Computed values

| Crystal | Space group | Functional | Reflectivity for light of wavelength 450 nm [%] | Reflectivity for light of wavelength 550 nm [%] | Reflectivity for light of wavelength 633 nm [%] | Reflectivity for light of wavelength 650 nm [%] |
|---|---|---|---|---|---|---|
| LaRuZn | No. 14 | r²SCAN | 54 | 55 | 59 | 59 |
| AuGa4RuY2 | No. 38 | r²SCAN | 50 | 52 | 52 | 51 |
| Al3Au3Sr | No. 59 | r²SCAN | 47 | 56 | 71 | 72 |
| AuGaN2V4 | No. 187 | r²SCAN | 50 | 59 | 56 | 55 |
| Bi2Mg2Pd3 | No. 160 | r²SCAN | 48 | 50 | 44 | 43 |
| H2MnSe2 | No. 12 | r²SCAN+rVV10 | 35 | 31 | 34 | 35 |
| YTi2Pd9 | P4/mmm | r²SCAN | 56 | 61 | 66 | 66 |
| Al2YZr | No. 47 | r²SCAN | 50 | 50 | 53 | 53 |
| Ba3Ga4Zn | No. 59 | r²SCAN | 48 | 52 | 49 | 49 |
| CoRuScZr | No. 216 | r²SCAN | 49 | 53 | 50 | 50 |
| CGeHfNb | No. 164 | r²SCAN | 49 | 50 | 49 | 49 |
| Ag2Bi | No. 227 | r²SCAN | 59 | 64 | 66 | 65 |
| AtC2Sr2 | No. 15 | r²SCAN+rVV10 | 12 | 13 | 15 | 15 |
| YAgGa3 | I4mm | r²SCAN | 61 | 62 | 64 | 63 |
| Hf3NiAl2C | Fd-3m | r²SCAN | 50 | 51 | 54 | 56 |
| Pt5InP | P4/mmm | r²SCAN | 59 | 59 | 58 | 59 |
| Heusler GaNbRu2 | No. 225 | r²SCAN | 60 | 55 | 54 | 54 |
| Au8Pt4Y | No. 139 | r²SCAN | 54 | 55 | 57 | 58 |
| Ag5Al7Y | No. 44 | r²SCAN | 65 | 62 | 63 | 62 |
| CoSiTa4 | No. 124 | r²SCAN | 54 | 53 | 54 | 54 |
| La2Ni3 | No. 64 | r²SCAN | 55 | 58 | 60 | 61 |
| AlIrZr | No. 38 | r²SCAN | 48 | 55 | 57 | 57 |
| CoMnRuSb | No. 216 | r²SCAN | 50 | 48 | 44 | 43 |
| hexagonal Ni2In | P63/mmc | r²SCAN | 34 | 45 | 54 | 55 |